[r2SCAN with spin–orbit coupling] rhombohedral Pd2PtAu (R-3m): spin-only saturation magnetization μ₀M_s = 0.15 T